When Th3Ir2Ge4 [#12] is calculated with r2SCAN, the electronic DOS at the Fermi energy is 0.33 per eV per atom.